Calculated properties

According to r2SCAN+SOC, a neutral H interstitial in Ta5MoN6 (P31m) (36-atom cell, from the pure elements) (remark: doubtful: it includes the strain energy of another functional's geometry) has an energy of formation of 1.07 eV.
According to r2SCAN, CaMg$_4$Pd (Pmma, #51) has a Pd 4d orbital occupancy per atom of 9.7 and a palladium 4d band centre (filled states only, Fermi level at zero) of -3.34 eV.